DFT-PBEsol predicts that Ti2AlC MAX phase (P63/mmc, #194) ((0001) in-plane biaxial strain of -2%) has a density of states N(E) averaged over approximately EF ± 0.2 eV of 0.371 states/eV per atom, a strain energy Es of 12.70 meV per atom and a mean in-plane stress σ∥ (positive = tensile) of -7.651 GPa.

HSE06@PBE gives BaSeO4 (barium selenate) (F-43m, #216) (at p = 10 GPa) a calculated minimum direct band gap of 5.471 eV.

r2SCAN, from the optical spectrum predicts that ZrNbSb (I4/mmm, #139) has a Drude plasma energy ħω_p of 3.43 eV.

DFT-r2SCAN predicts that CaFe2O4-type BaGd2O4 has a largest atom-resolved magnetic moment of 6.85 μB, a saturation magnetization of 0.00 T and an E(lowest non-FM order) − E(FM) of -3 meV per magnetic atom.

DFT-PBEsol predicts that LiBi (P4/mmm, #123) has an Allen–Dynes log-average phonon frequency (SOC included) of 7.7 meV, a London penetration depth λL in the clean limit, including SOC of 36 nm, a ξ_clean (incl. spin-orbit coupling) of 694 nm, a spread of SC gap Δ(k) over the FS (w/ SOC) of 28 % and a λ⟨ω²⟩ with SOC of 91 meV².

DFT (LDA) predicts that a 2D sheet of CdSiS3 (P3m1, #156) (layer count 2) (remark: doubtful: it includes the strain energy of another functional's geometry) has an energy of cleavage of 0.25 J/m2.

DFT (LDA) gives Cs2MoBr6 (I4/mmm) an inverse absorption coefficient α⁻¹ at 30.4 nm from time-dependent density functional theory of 51.4 nm, an inverse absorption coefficient α⁻¹ at 58.4 nm from time-dependent density functional theory of 12.9 nm, a TDDFT reflectance at 30.4 nm of 0.34 %, a TDDFT reflectance at 58.4 nm of 8.6 % and a ratio of the absorption depth at 30.4 nm to that at 58.4 nm of 4.0.

DFT-r2SCAN predicts that GdNb2Mo2H4 (I4/mmm, #139) has a heat of formation of -0.28 eV/atom.

DFT-r2SCAN predicts that LiInSe2 (lithium selenoindate) (R-3m, #166) has a calculated density of 5.35 g/cm^3, a decomposition energy ΔEd (compound minus competing phases) of 65 meV per atom and an energy of cohesion of 3.24 eV/atom. In experiments on LiInSe2 (orthorhombic, Pna21), the density is 4.47 g/cm³.

r2SCAN+U gives KCoMnF6 (I-4m2) a largest atom-resolved magnetic moment of 3.36 μB, a saturation magnetization of 0.00 T and an E(lowest non-FM order) − E(FM) of -17.5 meV per magnetic atom.

PET-OMAD-S (machine-learned potential) predicts that WC-type molybdenum monocarbide has a volume of 10.2 Å^3/atom.

PBE+D3(BJ) predicts that a 2D sheet of ordered PtS0.4Se1.6 (C2/m, #12) (layer count 2) has an energy of cleavage of 0.67 J/m2.

DFT-PBEsol predicts that a slab cut parallel to the (001) plane of CeTe (cerium monotelluride) (thickness ≈ 12 Å, P substituted for the outermost Te) has a calculated band gap of 0.00 eV.

DFT-PBE predicts that a substitutional boron impurity at the carbon site in Si2CGe (R3m, #160) (1 of 7 replaced) has a density of states N(E) averaged over approximately EF ± 0.4 eV of 0.179 states/eV per atom.

revPBE+SOC predicts that NiMo (Pm-3m, #221) has a density of states N(E) averaged over approximately EF ± 0.2 eV of 1.547 states/eV per atom and a mean magnitude of the group velocity on the Fermi surface of 3.301 10⁵ m/s.

rev-vdW-DF2 gives GeSbSe3 (R-3) a net spin moment of 0.00 μB/atom.

DFT-PBE gives Ti3AlGe (Pm-3m, #221) a minimum optical phonon frequency ω_min at the Γ point (imaginary modes negative) of -120.9 cm^-1.

DFT-HSE06 gives CuAlTe2 (copper aluminium ditelluride) (I-42d, #122) a calculated smallest direct gap of 2.20 eV. In experiments on it, the band gap is 2.06 eV (chalcopyrite, 300 K).

DFT-HSE06 predicts that 2H-LiNbS2 (P63/mmc, #194) has a calculated smallest direct gap of 2.02 eV.

PBEsol+D3 gives calcium dicarbide-I (uniaxially strained by +3% along [110]) a strain energy Es of 4.110 meV per atom and a uniaxial stress (+ tensile, − compressive) of 2.722 GPa.

r2SCAN+rVV10 gives ScNiSn (Pnma, #62) a net spin moment of 0.00 μB/atom.

DFT-HSE06 predicts that SbBO3 (R3c) has a calculated smallest direct gap of 4.72 eV.

r2SCAN+rVV10 gives LaAlF6 (C2/m) a heat of formation of -4.09 eV/atom.

derived from perturbation theory for the dielectric response (r2SCAN) gives AuPO3 (C2221, #20) a birefringence in the layer plane of 0.022.